B-type lutetium sesquioxide / r2SCAN / unit cell volume (Z = 6): 385.5 Å³
YScTa₂N₄O₂ (space group Cm) / PBEsol / unit cell volume (Z = 2): 237.6 Å³ / volume per atom: 11.88 Å³
cobalt nickel silicide Co₃NiSi₈ (space group P4/mmm) / r2SCAN / unit cell volume (12 atoms): 149.9 Å³
Fe-Co-Pt-Pd compound Fe₅Co₂Pt₂Pd (space group P4/mmm) / PBEsol / unit cell volume: 123.8 Å³ / number of atoms in the cell: 10
Ga₄P₃As (space group R3m) / GFN1-xTB (tight binding) / unit cell volume (hexagonal axes): 548.0 Å³ / number of formula units Z: 3
calcium niobium tin oxide Ca₂NbSnO₆ (space group I4/m) / r2SCAN / unit cell volume: 254.5 Å³ / number of atoms in the cell: 20 / volume per atom: 12.72 Å³
Ba₆ZnMn₂Cl₆F₁₂ (space group P3̄) / r2SCAN+U / unit cell volume (Z = 1): 516.2 Å³
europium osmium boride EuOs₃B₂ (space group P6/mmm) / r2SCAN / unit cell volume: 81.00 Å³ / number of atoms in the cell: 6
moncheite (platinum ditelluride) / LDA / unit cell volume (Z = 1): 71.53 Å³
Ba-Sr-Ga compound BaSr₅Ga₆ (space group Cm) / PET-OMAD-S (machine-learned potential) / unit cell volume: 820.6 Å³ / number of atoms in the cell: 24
Zr₂Rh₂AsP (space group P4̄m2) / r2SCAN / unit cell volume (6 atoms): 108.9 Å³
rubidium iron tetrafluoride (space group P4/mmm) / r2SCAN+U / unit cell volume (Z = 1): 97.14 Å³